Simulation summary

r²SCAN + SOC predicts that C2H10N2O12S4Zn3 (C2/c) has a r2SCAN gap with the coupling of 5.19 eV.
r2SCAN gives half-Heusler NiYSb (temp. 300 K) a median free path (heat carriers) of 24 nm, a median speed (heat carriers) of 2.6 km/s and a median lifetime (heat carriers) of 9.3 ps.